DFT results

Ga2Al3O8 [C2/m] by MACE-MPA-0 (machine-learned potential) -> volume of the unit cell 263.0 Å³, number of formula units Z 2
hexagonal PrNiZn intermetallic [P$\bar{6}$2m] by r²SCAN -> volume of the unit cell 173.2 Å³, number of formula units Z 3, volume per atom 19.25 Å³
cubic TiPd$_7$ intermetallic [Fm$\bar{3}$m] by GGA-PBEsol -> volume of the unit cell (Z = 4) 465.2 Å³, volume per atom 14.54 Å³
Mg3Au6Zn [P21/m] by r²SCAN -> volume of the unit cell 341.4 Å³, number of formula units Z 2
cubic indium nitride by PBE+D3 -> volume of the unit cell (Z = 4) 130.0 Å³
tetragonal LaRu$_4$B$_4$ (lanthanum ruthenium boride) [P4$_2$/n] by r²SCAN -> volume of the unit cell (18 atoms) 228.1 Å³, volume per atom 12.67 Å³
Na3CaTa4N8 [R-3m] by PET-MAD-S 1.6 (machine-learned potential) -> volume of the unit cell (hexagonal axes, 48 atoms) 568.3 Å³
LiPtBi [F-43m] by MS2 -> volume of the unit cell (Z = 4) 248.5 Å³
monoclinic HfTeSe$_4$ [C2/m] by PET-MAD-S 1.6+D3(BJ) (machine-learned potential) -> volume of the unit cell (12 atoms) 319.4 Å³
monoclinic BiGaO$_3$ (bismuth gallium oxide) [P2$_1$/c] by r²SCAN -> volume of the unit cell 285.6 Å³, number of formula units Z 4, volume per atom 14.28 Å³
rhombohedral YBr (yttrium monobromide) [R$\bar{3}$m] by r²SCAN+D4 -> volume of the unit cell (hexagonal axes) 371.0 Å³, number of atoms in the cell 12, volume per atom 30.92 Å³
hexagonal CaGaGe (calcium gallium germanide) [P6$_3$/mmc] by r²SCAN -> volume of the unit cell (12 atoms) 265.4 Å³
PbB2ZrO6 [R-3] by GGA-PBEsol -> volume of the unit cell (hexagonal axes) 368.7 Å³, number of atoms in the cell 30, volume per atom 12.29 Å³
orthorhombic Sc$_3$SeTe$_2$ [Immm] by AM05 -> volume of the unit cell 275.7 Å³, number of formula units Z 2
orthorhombic CsRbAuAs (cesium rubidium gold arsenide) [Ama2] by r²SCAN -> volume of the unit cell (16 atoms) 562.6 Å³
Pb2BiTaO6 [Amm2] by GGA-PBEsol -> volume of the unit cell (Z = 2) 331.9 Å³
orthorhombic NbVN$_2$ (niobium vanadium nitride) [Imm2] by PET-OMat-S (machine-learned potential) -> volume of the unit cell (Z = 2) 79.49 Å³
monoclinic Mg$_2$InAl$_2$ intermetallic [P2/m] by GGA-PBEsol -> volume of the unit cell 100.7 Å³, number of atoms in the cell 5
triclinic MnFe$_2$Sb$_2$(PO$_4$)$_5$(SO$_4$) [P1] by r²SCAN+U -> volume of the unit cell (35 atoms) 443.4 Å³
hexagonal RbGe$_3$NbO$_9$ [P$\bar{6}$c2] by HSE -> volume of the unit cell 445.5 Å³, number of formula units Z 2, volume per atom 15.91 Å³
monoclinic Ti$_2$TaSi$_4$Ge$_2$ [C2] by GGA-PBEsol -> volume of the unit cell (18 atoms) 260.7 Å³
LaRuO4F [C2/m, No. 12] by r²SCAN -> volume of the unit cell (28 atoms) 507.6 Å³
tetragonal Rb$_2$MgI$_2$Cl$_2$ [I4/mmm] by r²SCAN+rVV10 -> volume of the unit cell (Z = 2) 462.4 Å³, volume per atom 33.03 Å³
cubic NaCa$_4$B$_3$N$_6$ [Im$\bar{3}$m] by PET-OMat-S (machine-learned potential) -> volume of the unit cell 386.5 Å³, number of atoms in the cell 28